Crystal	Symmetry	Functional	Hf 5d partial density of states at the Fermi level per eV per Hf atom	Ta 5d partial density of states at the Fermi level per eV per Ta atom	Mo 4d partial density of states at the Fermi level per eV per Mo atom
HfTa6Mo2	C2/m	r²SCAN	0.70	0.87	0.59